First-principles data

BrPb$_8$S$_9$Se$_2$Sn$_4$ (space group Cm, no. 8), two solute atoms near each other
functional: MACE-MPA-0 (machine-learned potential)
remark: doubtful: it includes the strain energy of another functional's geometry
pair binding energy (negative = bound): 0.004 eV

AsBa$_4$Mg$_2$O$_5$ (space group P1, no. 1), dopants far apart
functional: PBEsol
pair binding energy (negative = bound): -3.136 eV